Simulation summary

Within PBEsol, ZrPdAuIn in F-43m is found to have a unit-cell volume (16 atoms) of 290.4 Å³. Within PBEsol, EuNi2Ga in P63/mmc is found to have a unit-cell volume (Z = 2) of 139.1 Å³. Within PW91, the lead mercury selenide Pb2HgSe3 in P-3m1, no. 164 is found to have a unit-cell volume (6 atoms) of 167.3 Å³. the silver manganese vanadium oxide Ag2Mn3VO8 in R-3m, no. 166 was studied in PBEsol, where its unit-cell volume (hexagonal axes, Z = 3) equals 459.9 Å³ and its volume per atom equals 10.95 Å³. H3Mg3Sb in Pm-3m, no. 221 was studied in PBE, where its unit-cell volume (7 atoms) equals 144.7 Å³ and its volume per atom equals 20.67 Å³. Within GAM, C3Ge2Si3Sn4 in P1, no. 1 is found to have a unit-cell volume of 245.9 Å³, a number of atoms in the cell of 12 and a volume per atom of 20.49 Å³. HfTi3Cu2 in P4mm was studied in PBEsol, where its unit-cell volume equals 93.81 Å³ and its number of atoms in the cell equals 6. Within r2SCAN+D4, BaSm2Ti4O12 in Pm is found to have a unit-cell volume (171 atoms) of 2073 Å³.